First-principles data

Calculations on CoCaKH6 in #216 with r²SCAN yield a V_zz(K) of 0.00 ×10²¹ V/m², a V_zz(Ca) of 0.00 ×10²¹ V/m², a V_zz(Co) of 0.00 ×10²¹ V/m², a V_zz(H) of 0.98 ×10²¹ V/m², a H-site field-gradient asymmetry parameter of 0.04 and a H NQCC (absolute value) of 0.067 MHz. With PBEsol+DMFT at 600 K with a fixed double counting, paramagnetic, we obtain for Fe3MnB2 in #59 a theoretical paramagnetic-phase band gap from dynamical mean-field theory of 0.0 eV, an equal-time local moment from DMFT of 2.45 μ_B and a DMFT local moment m_loc on long timescales of 1.96 μ_B. Calculations on Al4ZnCdO8 in #216 with GGA-PBEsol yield an average volume per atom of 10.0 A^3/atom. Calculations on Au(111) on WO3(001) with r2SCAN+rVV10 (remark: this method failed a lab check: a work of adhesion's change between two substrates) yield an interfacial cleavage energy of 0.420 J/m², a W_ad (capped at 2γ_metal) of 0.417 J/m² and a θ_c of 131 degrees.